Calculated properties

r2SCAN+U predicts that the (010) surface of Pt2TiO6 (space group Pmn21) has a surface energy σ of 1.13 J/m². r2SCAN gives a (001) slab of NdLuSc2O6 (neodymium lutetium scandium oxide) (space group #26) a surface energy σ of 1.40 J/m². HSE06 gives a (010) slab of MoCrY2CSi2 (space group #8) (5.6 Å film) (remark: doubtful: it includes the strain energy of another functional's geometry) a surface energy σ of 1.82 J/m². vdW-DF3-opt2 gives a (010) slab of Sr-Ag-Al compound Sr2AgAl (space group #11) (4.7 Å film) (remark: doubtful: it includes the strain energy of another functional's geometry) a surface energy σ of 0.65 J/m². r2SCAN+rVV10 predicts that the (10-14) surface of TaSe7F48 (space group R-3) has a surface energy σ of 0.09 J/m². r2SCAN predicts that a (211) slab of half-Heusler InLiGe (space group #216) has a surface energy σ of 0.82 J/m². HISS gives a (110) slab of Rh2ZnB (rhodium zinc boride) (space group #63) (8.4 Å film) (remark: doubtful: it includes the strain energy of another functional's geometry) a surface energy σ of 2.11 J/m². r2SCAN gives a (110) slab of MgSiN2 (magnesium silicon nitride) (space group #33) a surface energy σ of 2.14 J/m².